According to DFT (r2SCAN), Th2Ni17-type Lu$_2$Co$_{17}$ has a total spin moment of 28.54 μB/formula unit.
At the DFT (r2SCAN) level, LiAg$_3$V$_4$O$_{12}$ (Cm) shows a magnetic moment of 0.00 μB/formula unit.
At the DFT (r2SCAN) level, CePd2Ge2 (I4/mmm, No. 139) shows a magnetic moment of 0.00 μB/formula unit.
At the r2SCAN+rVV10 level, NaCaBr3 (R-3) shows a M$_{tot}$ of 0.00 μB per formula unit.
At the revTPSS level, cerium oxychloride (P4/nmm) shows a M$_{tot}$ of 1.00 μB per formula unit.
At the DFT (r2SCAN) level, Ba$_3$SnO (P6$_3$/mmc) shows a total magnetic moment of 0.00 μB per formula unit.
At the DFT (r2SCAN) level, Y8ZrN11 (P4mm) shows a magnetic moment per formula unit of 0.00 μB.
At the DFT (r2SCAN) level, V$_2$W (Cmme) shows a net moment of 0.00 μB/formula unit.
At the r2SCAN+rVV10 level, Sr3As14 (P21/c) shows a net moment per formula unit of 0.00 μB.
At the DFT (r2SCAN) level, Ta3MnB7 (Cmcm) shows a total spin moment of 0.00 μB per formula unit.
At the DFT (r2SCAN) level, Ti$_8$Rh$_7$Al$_{15}$ (Imm2) shows a magnetic moment of 0.00 μB per formula unit.
According to DFT (PBE), La$_2$MnCrO$_6$ (P2$_1$/c) has a total spin moment of 1.0 μB per formula unit.
At the AM05 level, CoCuZnAl (Cmm2) shows a magnetic moment of 0.30 μB per formula unit.
According to HSEsol, iron monoaluminide (Pm$\bar{3}$m) (remark: other calculations of this phase find no net moment) has a total spin moment per formula unit of 0.86 μB.
At the r2SCAN+U level, BaAg2MnV2O8 (P-3) (remark: the magnetic order is undecided) shows a total spin moment of 5.00 μB/formula unit.
According to DFT (r2SCAN), LaZrSi (P4/nmm) has a magnetic moment per formula unit of 0.30 μB.